| Compound | Space group | Case | Method | Remark | Result | experimental value |
|---|---|---|---|---|---|---|
| Ti2O4·3H2O | C2 | - | the Bethe-Salpeter equation (on r2SCAN's bands) | - | S1 exciton binding energy (BSE) 1.320 eV; splitting between the lowest singlet and the lowest bright exciton 0.000 meV; energy difference ΔE between the first non-dark singlet state and the lowest singlet state 0.000 meV; total oscillator strength density of the lowest-lying bright exciton 0.57 per nm³; first bright exciton's oscillator strength in its most strongly absorbed polarisation 1.7 per nm³; singlet–triplet exchange splitting of the lowest exciton 141.5 meV | - |
| In4 S1 Se1 Te2 | P3m1 | - | PET-MAD-S 1.6+D3(BJ) (machine-learned potential) | - | Hill-averaged shear modulus GH 14.13 GPa; Young's modulus (Voigt–Reuss–Hill average) 36.14 GPa; C11 61.93 GPa; C12 21.29 GPa; C13 12.69 GPa; C33 38.05 GPa | - |
| alpha-B | R-3m | - | DFT-r2SCAN | - | crystallographic density Dx 2.48 g/cm3; energy above the convex hull of competing phases 0 meV/atom; crystal binding energy relative to isolated atoms 6.19 eV/atom | B (phase not stated): cohesive energy 561 kJ/mol (atomization enthalpy at 298 K); B (α-rhombohedral, R-3m): density 2.45 g/cm³ |
| Cu2 Mn2 Ni1 | I4/mmm | double counting: fixed, kelvin: 600 | PBEsol+DMFT at 600 K with a fixed double counting | - | magnetic-ion contribution to the states at the poorer edge of the DMFT gap (0 if there is no gap or a wide band sets it) 0.0 % | - |
| Hg1 Mg3 S2 Se2 | P3m1 | - | DFT-PBEsol | - | hole effective mass mh* harmonically averaged over directions 0.377 mₑ; Hill-averaged shear modulus GH 15.66 GPa; Young's modulus (Voigt–Reuss–Hill average) 42.78 GPa; C11 76.17 GPa; C12 46.25 GPa | - |
| Cs3 Cu1 O3 | C2/m | - | r2SCAN+rVV10 | - | formation energy -1.15 eV/atom | - |
| Ho1 Pb1 Rh1 | P-62m | - | DFT-PBE | - | crystallographic density Dx 11.98 g/cm3; energy above the convex hull of competing phases -50 meV/atom; density of states at the Fermi level 0.66 per eV per atom | - |
| Po1 Th1 | Pm-3m | - | DFT-PBEsol | - | ρ(300 K) 8.7 μΩ cm | - |
| Cl6 Mg1 Ni2 | Fdd2 | - | r2SCAN+U | - | maximum magnetic moment on an individual atom 1.69 μ_B; μ_0M_s 0.25 T; energy gain of the FM state over the most stable alternative spin configuration 2 meV per magnetic atom | - |
| I4 S3 Sb4 Se1 | Pm | - | DFT-PBEsol | - | average distance between S and its 3 nearest neighbours 2.625 Å; average distance between Se and its 3 nearest neighbours 2.744 Å | - |
| V2F5 | C2/c | - | r2SCAN+U | - | maximum magnetic moment on an individual atom 2.19 μ_B; μ_0M_s 0.66 T; energy gain of the FM state over the most stable alternative spin configuration 1.8 meV per magnetic atom | - |
| Cu1 Na1 O2 | C2/m | - | DFT-PBEsol | without LO-TO splitting | highest phonon wavenumber at q = 0 (without LO–TO splitting) 663 cm-1 | - |
| Mn1 O5 V2 | P-1 | - | r2SCAN+U | - | theoretical E_gap 0.07 eV | - |
| B27 Bi8 F9 O36 | P1 | NM calculation | r2SCAN+rVV10 | - | cell volume per atom 13.2 Å^3/atom | - |
| Cs2 O7 Ti3 | P2_1/c | - | r2SCAN+rVV10 | - | formation energy -2.99 eV/atom | - |
| BiSbSe3 | R3m | sheet, 2 layers | PBE+D3(BJ) | - | cleavage energy 0.42 J/m² | - |
| Al1 K1 O2 | P2_12_12_1 | - | DFT-r2SCAN | - | crystallographic density Dx 2.85 g/cm3; crystal binding energy relative to isolated atoms 5.34 eV/atom | - |
| CaW2B6 | Immm | - | DFT-r2SCAN | - | width of the photon-energy interval showing hyperbolic behaviour 0.00 eV; C* value in CIELAB colour space 5; lightness L* 73; CIE a* 0.00; b* (yellowness/blueness) 5; minimum principal-axis plasma energy ħω_p,min 4.11 eV | - |
| Ca1 P2 Zn2 | P-3m1 | P = 10 GPa | rSCAN | - | theoretical Eg^dir 1.714 eV | - |
| In3 Li2 | P4/mmm | - | DFT-r2SCAN | - | solar absorption efficiency of a flat surface 15 %; plasmonic quality factor −ε1/ε2 at 532 nm 2.33; reflectance at 532 nm 85 %; luminous transmittance in daylight (10 nm film) 19 %; polarization-dependent reflectance difference (532 nm) 1 points; second-largest principal plasma energy ħω_p as a fraction of the largest 1 | - |
| Be-doped (10^18.2 cm⁻³) InP alloyed with 40% GaP and grown at 750 °C with an anion share of 0.4 | - | - | VASP (PBEsol) | - | log10 of the p-type carrier density in 1/cm³ 18.11; acceptor ionization energy 0.0356 eV; base-10 logarithm of the compensating charge per cubic centimeter 12.72; dopant chemical potential relative to saturation -0.276 eV | - |
| Cs2Pb2O3 | R3m | - | r2SCAN+rVV10 | - | magnetic moment per atom 0.00 μB/atom | - |
| MgRhBi | F-43m | - | DFT-r2SCAN | - | crystallographic density Dx 8.70 g/cm3; energy above the convex hull of competing phases 34 meV/atom; crystal binding energy relative to isolated atoms 3.49 eV/atom; density of states at the Fermi level 0.59 per eV per atom | - |
| alpha-GeSe | Pnma | ultrathin sheet, 3L | rev-vdW-DF2 | doubtful | cleavage energy 0.47 J/m² | - |
| KGeI3 | R-3 | - | optB86b-vdW | - | crystallographic density Dx 3.94 g/cm3 | - |
| Al1 Lu1 Mn1 | P4_122 | - | DFT-r2SCAN | - | cell volume per atom 18.7 Å^3/atom | - |
| Cu1 K1 S4 Y2 | Cmcm | - | an optimally tuned hybrid with spin-orbit coupling | - | theoretical E_gap 2.57 eV | - |
| Cs2 S1 | P6_3/mmc | - | G0W0@r2SCAN (with r2SCAN's spin-orbit coupling added) | - | theoretical G0W0+SOC direct band gap 4.21 eV; theoretical energy difference between the lowest direct and fundamental quasiparticle gaps (G₀W₀ including spin–orbit coupling) 0.05 eV | - |
| zircon-type ScPO4 | I4_1/amd | - | DFT-PBE | - | formation energy -2.87 eV/atom | - |
| Ca1 Ge2 Ir4 Zn2 | I4/mmm | - | DFT-r2SCAN | - | cell volume per atom 15.9 Å^3/atom | - |
| Cu1 O6 Pt3 | Cmmm | - | DFT-r2SCAN | - | crystallographic density Dx 11.06 g/cm3; energy above the convex hull of competing phases -9 meV/atom; crystal binding energy relative to isolated atoms 4.45 eV/atom; density of states at the Fermi level 0.16 per eV per atom | - |
| rock-salt PbSe | Fm-3m | under biaxial strain of -1.5% in the (111) plane, other dimensions fixed | SCAN | - | theoretical Eg^dir 0.457 eV | unstrained PbSe (rocksalt, Fm-3m): smallest direct gap 0.29 eV (300 K) |